Calculated properties

We ran r²SCAN on PtRh3Ni3 [R-3, No. 148] and found that its energy above hull (E_hull) is 51 meV atom⁻¹, its cohesive energy per atom is 5.14 eV/atom, its electronic density of states at the Fermi level N(E_F) is 1.14 per eV per atom, its unrenormalized Sommerfeld coefficient γ_0 is 18.76 mJ/(mol K²), its crystal density is 12.56 g/cc and its heat of formation with spin-orbit effects included is -0.001 eV/atom.